Calculated properties

formula  space group  functional  unit cell volume (6 atoms) [Å³]
Pb2GeTeSe2  P3m1  r2SCAN+rVV10  170.6